First-principles data

| Formula | Symmetry | Theory | Remark | Result |
|---|---|---|---|---|
| CoF₃ (cobalt trifluoride) | C2/c, no. 15 | r²SCAN+U | - | total magnetic moment 0.00 μB/formula unit |
| NbCrPd6 | P4/mmm | r²SCAN | - | total spin moment 0.00 μB/formula unit |
| Np2Pt2In | P4/mbm | GGA-PBE | - | net magnetic moment 0.00 μB per formula unit |
| Cs₂GeI₄ | Fmm2, no. 42 | r²SCAN+rVV10 | - | magnetic moment 0.00 μB/formula unit |
| Ga₂MgTe₄ | I4̄, no. 82 | r²SCANh | - | magnetic moment 0.00 μB/formula unit |
| HgPt₂Fe | P4/mmm, no. 123 | WC | other calculations of this phase find no net moment | total magnetic moment 3.71 μB per formula unit |
| CdI2-type SiS2 | P-3m1 | rev-vdW-DF2 | - | magnetic moment per formula unit 0.00 μB |
| ScAsS | C2/m | r²SCAN | - | net magnetic moment 0.00 μB per formula unit |
| Sn2P2S6 | Cm | r²SCAN+rVV10 | - | total magnetic moment per formula unit 0.00 μB |
| SnPt₄U | F4̄3m, no. 216 | r²SCAN | another spin order may be lower | net moment 2.33 μB/formula unit |
| Pt₂CoFe₃ | P3m1, no. 156 | GGA-PBEsol | doubtful: the run may have ended in a false, metastable or unconverged electronic or spin state; another spin order may be lower | net moment 7.62 μB/formula unit |
| Cu16AsP15N32 | I-4 | r²SCANh | - | magnetic moment 0.00 μB per formula unit |
| ScNi5 | Cmmm | r²SCAN | - | magnetic moment per formula unit 1.77 μB |
| Mg₂V₂O₈H₃ | P1, no. 1 | r²SCAN+D3 | - | magnetic moment per formula unit 1.00 μB |
| CoScBC | P4/nmm, no. 129 | GGA-PBEsol | the magnetic order is undecided | net magnetic moment 0.00 μB per formula unit |
| NiK₂Sr₂O₂S₂ | I4/mmm, no. 139 | HSE06 | another spin order may be lower | net magnetic moment 2.00 μB per formula unit |
| Si₂ON₂ (disilicon dinitride oxide) | Cmc2₁, no. 36 | r²SCAN | - | net magnetic moment 0.00 μB per formula unit |
| NiCr₂O₄ (nickel chromite) | Fd3̄m, no. 227 | PBE+D3 | D3 may have made this false | magnetic moment 1.00 μB/formula unit |
| Pd₃Pr₂Ge₅ | Ibam, no. 72 | r²SCAN | 4f moments left out | total spin moment per formula unit 0.00 μB |
| Ni₄CoY | Pmc2₁, no. 26 | r²SCAN | - | magnetic moment 3.14 μB/formula unit |
| Co₄SmB | P6/mmm, no. 191 | r²SCAN | 4f moments left out; the magnetic order is undecided | magnetic moment per formula unit 4.40 μB |
| molybdomenite (lead selenite) | - | r²SCAN+rVV10 | - | net moment m per formula unit 0.00 Bohr magnetons |
| ZrSc₅N₄ | P3̄m1, no. 164 | r²SCAN | - | net magnetic moment 0.00 μB/formula unit |
| KCaCl₃ (potassium calcium chloride) | R3m, no. 160 | HSE06 | - | magnetic moment 0.00 μB/formula unit |
| Pd₃Ni₂Fe₃ | Cmmm, no. 65 | optPBE-vdW | another spin order may be lower | net magnetic moment 10.75 μB per formula unit |
| FeAsO₄ (ferric arsenate) | Cmcm, no. 63 | r²SCANh | - | net magnetic moment 0.00 μB per formula unit |
| LaCuSi3 | I4mm | r²SCAN | - | net magnetic moment 0.00 μB/formula unit |
| NbTaV₂O₈ | C222, no. 21 | GGA-PBEsol | another spin order may be lower | magnetic moment 3.76 μB/formula unit |
| ThIr | Cmcm | r²SCAN | - | total magnetic moment 0.00 μB/formula unit |
| Sc4As3Te | Cmmm | r²SCAN+rVV10 | - | total magnetic moment 0.00 μB per formula unit |
| CeH₂P₂O₆ | P3̄m1, no. 164 | r²SCAN+rVV10 | - | magnetic moment per formula unit 0.00 μB |
| Ir₂GdGe₂ | P4/nmm, no. 129 | r²SCAN | - | net moment 0.00 μB/formula unit |